Simulation summary

r²SCAN run on K2Mn4S5 (space group #12) finished: net moment per formula unit = 20.00 μB
r²SCAN run on BaNb3O6 (space group #155) finished: net moment per formula unit = 0.00 μB
r²SCAN run on Yb4Ni2C5 (space group #25) (remark: the magnetic order is undecided) finished: net moment per formula unit = 1.20 μB
r²SCAN+U run on RbFe2OF5 (space group #74) finished: net moment per formula unit = 0.00 μB
r²SCAN+U run on Li2NiFe3F12 (space group #150) (remark: the magnetic order is undecided) finished: net moment per formula unit = 4.00 μB
PBE0 run on LuHgF5 (space group C2/c) finished: net moment per formula unit = 0.00 μB
r²SCAN run on Nb6O13 (space group #12) finished: net moment per formula unit = 0.00 μB
r²SCAN+U run on lithium iron orthosilicate (space group #62) finished: net moment per formula unit = 0.00 μB
PBE run on V3Ga2B4 (space group P-6m2) finished: net moment per formula unit = 0.00 μB
SCAN+rVV10 run on Nb4CrFeB4 (space group #83) (remark: another spin order may be lower) finished: net moment per formula unit = 1.79 μB
r²SCAN+rVV10 run on KBeMnTe3 (space group #63) finished: net moment per formula unit = 4.01 μB
PBE run on LaRh3Si (space group #221) finished: net moment per formula unit = 0.00 μB
r²SCAN run on KY(TeO3)2 (space group #62) finished: net moment per formula unit = 0.00 μB
PBEsol run on CuAl (space group #221) finished: net moment per formula unit = 0.00 μB
r²SCAN run on PtBiSb (space group #198) finished: net moment per formula unit = 0.00 μB
r²SCAN+SOC run on Hf2MoMn3 (space group #166) (remark: doubtful) finished: net moment per formula unit = 3.97 μB